Calculated properties

We ran rVV10 on TiPt2S2Se4 (P3m1) and found that its lowest optical phonon at the zone centre (negative if imaginary) is 26.78 cm⁻¹.
We ran r2SCAN meta-GGA on TlYHgTe3 (Cmcm) and found that its bulk modulus is 25 GPa.
We ran r2SCAN meta-GGA on Y2Pt3AgGa4 (P-4m2) and found that its unscreened plasma energy of free electrons is 4.73 eV, its least unscreened plasma energy over polarisations is 2.77 eV, its lowest plasmon is 14.34 eV, its plasmonic quality −ε1/ε2 at 633 nm is 0.76, its sunlight absorbed by an opaque piece is 35 % and its daylight through a 10 nm film is 39 %.
We ran r²SCAN+U on 6H-Ba3Cr2MoO9 (at 600 K) and found that its cubic forces at classical thermal displacements percent of harmonic is 22, its four phonon percent of heat carrying phonons scattering is 9 and its tunnelling percent of conductivity is 16.
When RbZn2F6 (P-31m) is calculated with r2SCAN meta-GGA, the plasma frequency is 0.39 eV, the rms Fermi velocity is 0.48 ×10⁵ m/s, the resistivity times mean free path is 183 ×10⁻¹⁶ Ω m², the lowest plasma frequency is 0.08 eV, the highest plasma frequency is 0.47 eV and the resistivity times mean free path along best axis is 124 ×10⁻¹⁶ Ω m².
When Cd on In's site in In3PO4 (P63) is calculated with r²SCAN with HSE06 band edges (remark: further charges may be stable), the transition level above valence band (0/-1) is 0.18 eV and the transition level below conduction band (0/-1) is 1.00 eV.
We ran r2SCAN meta-GGA on Hf2IrGe2 (C2/m) and found that its colour CIELAB (L*) is 76, its colour CIELAB (a*) is -1, its colour CIELAB (b*) is 1 and its colour CIELAB (C*) is 1.
We ran HSE06 hybrid DFT on Zn at the In position (ZnIn) (next to 2 In and 10 Ir) in Ir5In3 (Cmmm) (16.7% Zn) and found that its density of states within about 0.4 eV of the Fermi level is 0.529 states/eV per atom.
We ran r2SCAN meta-GGA on Ti5CN4 (Immm) and found that its elastic constant (C11) is 557 GPa, its elastic constant (C12) is 135 GPa, its elastic constant (C13) is 177 GPa, its elastic constant (C22) is 605 GPa, its elastic constant (C23) is 135 GPa and its elastic constant (C33) is 557 GPa.
We ran r2SCAN meta-GGA on La2MnScS6 (P21/c) and found that its mean Bader basin volume (La) is 20.5 Å³, its mean Bader basin volume (Mn) is 10.2 Å³, its mean Bader basin volume (Sc) is 10.0 Å³ and its mean Bader basin volume (S) is 26.4 Å³.
When Hf4Ti4BiAsSb2 (Amm2) is calculated with DFT (PBEsol), the transverse speed of sound in a polycrystal is 2.075 km/s and the elastic Debye temperature is 259.1 K.
When SrSnSe2 (P4/mmm) is calculated with r²SCAN+rVV10, the electrons per atom (filled shells, Sn 5s) is 1.9, the band centre from the valence band top (filled shells, Sn 5s) is -6.47 eV, the electrons per atom (filled shells, Sn 5p) is 1.8, the electrons per atom (filled shells, Se 4p) is 5.0 and the band centre from the valence band top (filled shells, Se 4p) is -3.03 eV.
We ran r2SCAN meta-GGA on K2HgF4 (Fdd2) and found that its nearest neighbours (Hg–F) is 2.21 Å and its nearest neighbours (K–F) is 2.55 Å.
When FeCoPt2Ni2 (P-6m2) (1 + 1 superlattice) is calculated with EAM (force field), the bulk modulus is 227 GPa.
When RbPb2LaBr8 (P2/m) is calculated with r²SCAN+rVV10, the distance to the next valence band is 0.04 eV.
We ran HSE03 on Ti3Pd5 (P4/mmm) (+1.2% uniaxial strain along [100]) and found that its volume is 15.3 Å³ per atom.
We ran r²SCAN shifted to the HSE06 gap on pyroxene CaZnGe2O6 and found that its refractive index at 589 nm (at 18° from c) is 1.81, its refractive index at 589 nm (along b) is 1.82 and its refractive index at 589 nm (at 33° from a) is 1.86.
We ran r2SCAN meta-GGA on La2In (P-6m2) and found that its elastic constant (C11) is 66.5 GPa, its elastic constant (C12) is 38.3 GPa, its elastic constant (C13) is 20.2 GPa, its elastic constant (C33) is 78.6 GPa and its elastic constant (C44) is 20.6 GPa.
When Sr2CrO2Cl2 (I4/mmm) (on the lattice of Sr2CoO2Cl2) is calculated with DFT (PBEsol), the lowest optical phonon at the zone centre (negative if imaginary) is 97.79 cm⁻¹.
We ran r2SCAN meta-GGA on Sr6AgAu5 (Cmmm) and found that its formation energy is -0.68 eV per atom.
We ran r²SCAN+rVV10 on C4H6N2O7SSr (P-1) and found that its elastic constant (C44) is 6.3 GPa, its elastic constant (C55) is 8.8 GPa, its elastic constant (C66) is 6.5 GPa, its elastic constant (C14) is -2.6 GPa, its elastic constant (C15) is -1.7 GPa and its elastic constant (C16) is 3.1 GPa.
When V6MoRu (Amm2) is calculated with r2SCAN meta-GGA, the bulk modulus is 224 GPa.
When an YZr gate on amorphous SiO2 is calculated with r2SCAN meta-GGA (remark: a learned potential made the glass), the effective work function is 3.130 eV, the work function of the parted electrode is 2.794 eV and the unrelaxed work of separation is 2.597 J/m².
When Y2Pd12Sn7 (P-3) is calculated with r2SCAN meta-GGA, the computed band gap with spin-orbit coupling is 0.00 eV.
When HfZrN (P3m1) is calculated with DFT (PBEsol) (remark: without LO-TO splitting), the highest zone-center phonon frequency is 514 cm⁻¹.
When C5H8LiNO4 (P212121) is calculated with r²SCAN with spin–orbit coupling, the r2SCAN gap with the coupling is 5.16 eV.
We ran DFT (PBEsol) on InAl4Sb5 (Cm) and found that its volume is 30.2 Å³ per atom.
We ran SOGGA on the (001) surface of PtAg8 (I4/mmm) (8.0 Å film) and found that its work function is 4.42 eV.
When strontium thioaluminate (Cccm) is calculated with the RPA on formation and cohesion (on r²SCAN's orbitals), the cohesive energy by the RPA is 4.46 eV per atom and the formation energy by the RPA is -1.76 eV per atom.
We ran r²SCAN+U+rVV10 on KCrVBr6 (P-31c) and found that its net magnetic moment is 0.67 μB per atom.
When Pd6GaAl (P4/mmm) is calculated with r2SCAN meta-GGA, the quadrupole coupling size (Al) is 0.442 MHz and the highest NQR line (Al) is 0.133 MHz.
We ran TM on HfTiSnS6 (R-3) (R-3 order with 0% unlike pairs) (remark: doubtful: it includes the strain energy of another functional's geometry) and found that its energy relative to the R3 order is 4.219 meV/atom.